DFT results

* SrCoZn₂Ga in P4/mmm, #123: DFT-r2SCAN cell volume (Z = 1) 98.95 Å³
* La₂OSeF₂ in R3̄m, #166: DFT-r2SCAN cell volume (hexagonal axes) 667.0 Å³, number of formula units Z 6
* TaNiGa in F-43m: DFT-PBEsol cell volume (12 atoms) 182.8 Å³
* InGaS₃ in P3̄m1, #164: HSE06+D3 cell volume (Z = 2) 215.2 Å³, volume per atom 21.52 Å³
* NaLiTe in Pnma: DFT-PBE cell volume 297.5 Å³, number of atoms in the cell 12, volume per atom 24.79 Å³
* Sm₂Pt₂In in P4/mbm, #127: DFT-PBE cell volume (10 atoms) 234.1 Å³
* Ti4NbWAl6 in C2/m: PET-OMat-S (machine-learned potential) cell volume (24 atoms) 387.2 Å³
* SnGe2C4Si in I-4: DFT-PBEsol cell volume (16 atoms) 197.9 Å³
* Ba₂CoNiN₂ in Pmmm, #47: DFT-PBEsol cell volume (Z = 1) 107.6 Å³
* Ta2V2CrRh in Pm: DFT-PBEsol cell volume (6 atoms) 86.08 Å³
* Y3AuNiCuAl3 in P-6: DFT-r2SCAN cell volume (Z = 1) 174.4 Å³
* AgCuCdGeSe₄ in I4̄, #82: PET-OMAD-S+D3(BJ) (machine-learned potential) cell volume (16 atoms) 372.0 Å³
* Sr₂AuAs in Fm3̄m, #225: vdW-DF cell volume (Z = 4) 471.3 Å³
* Be₂CdZnTe₄ in P3m1, #156: r2SCAN+D3(BJ)-ATM cell volume 213.6 Å³, number of formula units Z 1
* CdCrO₄ in I4₁/amd, #141: DFT-PBE cell volume (24 atoms) 323.8 Å³, volume per atom 13.49 Å³
* La₂SeO in P4/mmm, #123: DFT-PBEsol cell volume (4 atoms) 90.73 Å³
* Lu₃In in Pm3̄m, #221: DFT-r2SCAN cell volume 104.7 Å³, number of atoms in the cell 4, volume per atom 26.18 Å³
* Ag6Al in R-3: EAM (force field) cell volume (hexagonal axes, 21 atoms) 355.9 Å³
* Hf₄Zr₃N in Pm, #6: DFT-r2SCAN cell volume (48 atoms) 965.8 Å³
* Au2BrI in R3m: DFT-PBEsol cell volume (hexagonal axes, 12 atoms) 371.9 Å³
* Ag2Zn2AlGaSe6 in P1: DFT-HSE06 cell volume 292.7 Å³, number of formula units Z 1
* Ta2Ir6C in Fm-3m: DFT-r2SCAN cell volume (36 atoms) 506.9 Å³
* MgCdSe₂ in P3m1, #156: DFT-PBE cell volume 112.9 Å³, number of atoms in the cell 4, volume per atom 28.22 Å³
* Cs₂Cu₂SnO₄ in C2/c, #15: DFT-r2SCAN cell volume 851.0 Å³, number of formula units Z 4
* Mo₃PdPtN in P2₁3, #198: DFT-r2SCAN cell volume 319.7 Å³, number of formula units Z 4
* B₃NP₂ in Imm2, #44: DFT-PBEsol cell volume 114.2 Å³, number of atoms in the cell 12
* NaTlPuCl₆ in P3̄1c, #163: r2SCAN+rVV10 cell volume 556.0 Å³, number of atoms in the cell 18
* LiAuO₂ in Cmcm, #63: DFT-HSE06 cell volume 207.7 Å³, number of formula units Z 4
* La₂SnO₅ in Pnma, #62: DFT-r2SCAN cell volume (32 atoms) 495.0 Å³
* CaZrF₆ in R3̄, #148: PET-OMAD-S (machine-learned potential) cell volume (hexagonal axes, 24 atoms) 461.3 Å³
* InGaSeTe in R3m, #160: PBE+D3(BJ) cell volume (hexagonal axes) 354.8 Å³, number of formula units Z 3
* UPdAu4 in F-43m: DFT-PBEsol cell volume (24 atoms) 440.9 Å³